Simulation summary

potassium lead cerium selenide K3Pb2CeSe6 (space group No. 12)
functional: r2SCAN+rVV10
nearest-neighbour Ce–Se distance: 2.87 Å
nearest-neighbour Pb–Se distance: 3.01 Å
nearest-neighbour K–Se distance: 3.26 Å

FeNb4C2S4 (space group No. 10)
functional: r²SCAN
nearest-neighbour Nb–C distance: 2.21 Å
nearest-neighbour Fe–S distance: 2.41 Å

CdZn4O5 (space group I-4m2)
functional: r²SCAN
nearest-neighbour Zn–O distance: 1.97 Å
nearest-neighbour Cd–O distance: 2.18 Å

intermetallic Sr4IrAu (space group No. 123)
functional: r²SCAN
nearest-neighbour Sr–Ir distance: 3.15 Å
nearest-neighbour Sr–Au distance: 3.27 Å

barium manganese nitride Ba3Mn3N5 (space group No. 2)
functional: r²SCAN
nearest-neighbour Mn–N distance: 1.73 Å
nearest-neighbour Ba–N distance: 2.73 Å

lanthanum cobalt germanide LaCo2Ge2 (space group No. 129)
functional: r²SCAN
nearest-neighbour Co–Ge distance: 2.40 Å
nearest-neighbour La–Ge distance: 3.19 Å

lead iron indium oxide PbFeIn2O6 (space group No. 146)
functional: r2SCAN+U
nearest-neighbour Fe–O distance: 2.01 Å
nearest-neighbour In–O distance: 2.13 Å
nearest-neighbour Pb–O distance: 2.23 Å

intermetallic TaNi2Pt5 (space group No. 55)
functional: r²SCAN
nearest-neighbour Ta–Pt distance: 2.65 Å
nearest-neighbour Ni–Pt distance: 2.67 Å

Tl2In2SnI6 (space group C2/m)
functional: r2SCAN+rVV10
nearest-neighbour Sn–I distance: 3.18 Å
nearest-neighbour In–I distance: 3.42 Å
nearest-neighbour Tl–I distance: 3.43 Å

Zr2MoAl (space group P4/mmm)
functional: r²SCAN
nearest-neighbour Zr–Mo distance: 2.88 Å
nearest-neighbour Zr–Al distance: 2.96 Å

C8H12NNaO10 (space group No. 2)
functional: r2SCAN+rVV10
nearest-neighbour O–H distance: 0.97 Å
nearest-neighbour C–H distance: 1.08 Å
nearest-neighbour C–O distance: 1.22 Å
nearest-neighbour O–N distance: 1.22 Å
shortest C–C distance: 1.38 Å
nearest-neighbour Na–O distance: 2.30 Å

zirconium titanium palladium antimonide ZrTi2Pd4Sb4 (space group No. 121)
functional: r²SCAN
nearest-neighbour Pd–Sb distance: 2.63 Å
nearest-neighbour Ti–Pd distance: 2.64 Å
nearest-neighbour Zr–Pd distance: 2.68 Å

intermetallic Ti2PtCu3 (space group No. 70)
functional: r²SCAN
shortest Cu–Cu distance: 2.56 Å
nearest-neighbour Ti–Cu distance: 2.59 Å
nearest-neighbour Ti–Pt distance: 2.59 Å

CaIn6Ga2 (space group C2/m)
functional: r²SCAN
nearest-neighbour In–Ga distance: 2.82 Å
shortest In–In distance: 3.08 Å
nearest-neighbour Ca–Ga distance: 3.16 Å

Tb5Au2Bi (space group I4/mcm)
functional: r²SCAN
nearest-neighbour Tb–Au distance: 3.01 Å
nearest-neighbour Tb–Bi distance: 3.28 Å

chromium manganese gallium nitride CrMn2GaN (space group No. 123)
functional: r²SCAN
nearest-neighbour Cr–N distance: 1.97 Å
nearest-neighbour Mn–N distance: 1.98 Å
nearest-neighbour Mn–Ga distance: 2.80 Å

C6H8N2O6 (space group No. 15)
functional: r2SCAN+rVV10
nearest-neighbour H–O distance: 0.97 Å
nearest-neighbour C–H distance: 1.08 Å
nearest-neighbour C–O distance: 1.22 Å
nearest-neighbour C–N distance: 1.33 Å

ordered inverse spinel Mg2SnO4 (space group No. 91)
functional: r²SCAN
nearest-neighbour Mg–O distance: 1.98 Å
nearest-neighbour Sn–O distance: 2.03 Å

Ba6MgIn2 (space group C2/m)
functional: r²SCAN
nearest-neighbour Mg–In distance: 2.94 Å
nearest-neighbour Ba–In distance: 3.51 Å

NaGaP2S6 (space group No. 43)
functional: r²SCAN
nearest-neighbour P–S distance: 2.02 Å
nearest-neighbour Ga–S distance: 2.42 Å
nearest-neighbour Na–S distance: 2.89 Å

intermetallic Sr2PtGa (space group No. 160)
functional: r2SCAN+rVV10
nearest-neighbour Pt–Ga distance: 2.53 Å
nearest-neighbour Sr–Ga distance: 3.24 Å
nearest-neighbour Sr–Pt distance: 3.24 Å

RbCuPS4 (space group No. 140)
functional: r2SCAN+rVV10
nearest-neighbour P–S distance: 2.05 Å
nearest-neighbour Cu–S distance: 2.30 Å
nearest-neighbour Rb–S distance: 3.41 Å

H2Te2O3F4 (space group No. 43)
functional: r2SCAN+rVV10
nearest-neighbour H–O distance: 0.99 Å
nearest-neighbour H–F distance: 1.61 Å
nearest-neighbour Te–O distance: 1.90 Å
nearest-neighbour Te–F distance: 1.96 Å

intermetallic Ta6NiGa2 (space group No. 189)
functional: r²SCAN
nearest-neighbour Ta–Ni distance: 2.47 Å
nearest-neighbour Ta–Ga distance: 2.69 Å